Simulation summary

- tetragonal NbW2O6 (P42/mnm): PBEsol+DMFT Sommerfeld coefficient 13.059 mJ/(mol K²)
- hexagonal WNiP (P-62m), -3.6% [0001] uniaxial strain: PBEsol+DMFT Sommerfeld coefficient 5.280 mJ/(mol K²)
- Ir2NiGa (P4/mmm): PBEsol+DMFT Sommerfeld coefficient 8.444 mJ/(mol K²)
- hexagonal PdAg (P-6m2): PBEsol+DMFT Sommerfeld coefficient 1.282 mJ/(mol K²)
- monoclinic V2MnSn3Si3 (C2): PBEsol+DMFT Sommerfeld coefficient 41.229 mJ/(mol K²)
- orthorhombic Fe2PdPtNi4B4 (Amm2): PBEsol+DMFT Sommerfeld coefficient 39.82 mJ/(mol K²)
- hexagonal Zr3PtPd2Zn3 (10-10) (P-62m), 6.2 Å thick: PBEsol+DMFT Sommerfeld coefficient 28.890 mJ/(mol K²)
- trigonal Hf2VS2Se4 (P3m1): PBEsol+DMFT Sommerfeld coefficient 64.575 mJ/(mol K²)
- TaCo2B2 (I4/mmm): PBEsol+DMFT Sommerfeld coefficient 7.575 mJ/(mol K²)
- Ag2CuInS4 (Fmm2): PBEsol+DMFT Sommerfeld coefficient 16.632 mJ/(mol K²)
- trigonal PdAuSnBi (11-20) (P3m1), 4.3 Å thick: PBEsol+DMFT Sommerfeld coefficient 4.836 mJ/(mol K²)
- VGaO2 (R-3m): PBEsol+DMFT Sommerfeld coefficient 12.944 mJ/(mol K²)
- L12 Pd3Ag: PBEsol+DMFT Sommerfeld coefficient 10.876 mJ/(mol K²)
- tetragonal Ir2Ni (001) (I4/mmm), 10.8 Å thick: PBEsol+DMFT Sommerfeld coefficient 13.098 mJ/(mol K²)
- CrMn2Si (P4/mmm), (110) surface, 3.9 Å film: PBEsol+DMFT Sommerfeld coefficient 39.768 mJ/(mol K²)
- tetragonal Fe2NiB (I-4): PBEsol+DMFT Sommerfeld coefficient 66.60 mJ/(mol K²)
- WMn2Ge (P4/mmm): PBEsol+DMFT Sommerfeld coefficient 5.560 mJ/(mol K²)
- cubic Ni6BSn2 (111) (Fm-3m), 8.7 Å thick: PBEsol+DMFT Sommerfeld coefficient 16.650 mJ/(mol K²)
- Ti4C3O (Cmmm): PBEsol+DMFT Sommerfeld coefficient 5.984 mJ/(mol K²)
- trigonal Ni2CuIn2 (P-3m1): PBEsol+DMFT Sommerfeld coefficient 8.240 mJ/(mol K²)
- rhombohedral Pd2Sn4Sb (0001) (R-3m), 9.5 Å thick: PBEsol+DMFT (remark: doubtful: the k-mesh, or the interpolation on it, may be too coarse) Sommerfeld coefficient 10.206 mJ/(mol K²)
- B20 manganese monosilicide (MnSi) (P213), under biaxial strain of +1% in the (110) plane, other dimensions fixed: PBEsol+DMFT Sommerfeld coefficient 11.836 mJ/(mol K²); vs experimental value: unstrained MnSi (P213): Sommerfeld coefficient = 36.4 mJ/(mol K²) (heat capacity)
- hexagonal ScFe5 (P6/mmm), applied [1-100]–[11-20] shear of +4.5%: PBEsol+DMFT Sommerfeld coefficient 174.06 mJ/(mol K²)
- tetragonal PdPtAgGa (I4/mmm): PBEsol+DMFT Sommerfeld coefficient 2.764 mJ/(mol K²)